Simulation summary

Fe6GaSn [No. 187] by PBEsol (remark: another spin order may be lower) => total spin moment 12.79 μB/formula unit
HgZnTe2 [I-42d] by r2SCAN+rVV10 => total spin moment 0.00 μB/formula unit